With r²SCAN, we obtain for the (111) surface plane of La2GaP in Cmcm a vacuum work function of 3.01 eV.

Calculations on the (10-10) surface plane of AuPd2InSn2 in P-3m1 (slab thickness = 15.9 Å) with HSE06 (remark: doubtful: the cells may differ in a second way, such as a distortion that only some of them made, so their differences needn't come from the stated change) yield a vacuum work function of 4.63 eV.

With r2SCAN+rVV10, we obtain for the (111) surface plane of sulvanite-type Cu3VTe4 (V-terminated, with 4 Te beneath) a vacuum work function of 4.45 eV.

Calculations on the (001) surface plane of TiAl5 in P2/m with r²SCAN yield a vacuum work function of 4.34 eV.

With BEEF-vdW, we obtain for the (110) surface plane of Ir2CoGe4 in C2/m (slab thickness = 9.8 Å) a vacuum work function of 4.85 eV.

Calculations on the (10-14) surface of Th2PtAs2 in P63/mmc with r2SCAN+rVV10 yield a vacuum work function of 3.38 eV.

Calculations on the (111) surface of Ba7Al4Ge9 in Fmm2 (ending in 2 Ba over Ge) with r²SCAN yield a vacuum work function of 2.11 eV.

Calculations on the (10-10) surface of YSc6Zr in P-6m2 (ending in ScZr over 2 Sc) with r²SCAN yield a vacuum work function of 3.53 eV.